According to r²SCAN, Ca5Ag2Sn [I4/mcm, #140] has an energy width ΔE of the hyperbolic window of 0.00 eV and a mean ε2 over 800–2500 nm (interband only, no Drude term) of 33. According to r²SCAN, Ti6AsN4 [Cmcm, #63] has an energy width ΔE of the hyperbolic window of 0.00 eV and a mean ε2 over 800–2500 nm (interband only, no Drude term) of 49. At the r²SCAN level, ScMg5Ag6 [Immm] shows an energy width ΔE of the hyperbolic window of 0.00 eV and a mean ε2 over 800–2500 nm (interband only, no Drude term) of 50. At the r²SCAN level, NaAuSn [Pnma, #62] shows an energy width ΔE of the hyperbolic window of 0.00 eV and a mean ε2 over 800–2500 nm (interband only, no Drude term) of 33.